Q: What does HSE06+D3 give for CsTlO2 [C2/c]?
A: The conventional cell volume is 1359 Å³ and the number of atoms in the cell is 64.

Q: What does MACE-MPA-0 (machine-learned potential) give for Ta3AsP2 [P-6m2]?
A: The cell volume (6 atoms) is 95.99 Å³.

Task: estimate the r2SCAN result for CaPbTe2 [I41/amd].
Answer: cell volume V 542.1 Å³ and number of formula units Z 4

Task: estimate the r²SCAN+rVV10 result for MgNb2Ir3 [P4/mmm].
Answer: cell volume V (Z = 1) 92.97 Å³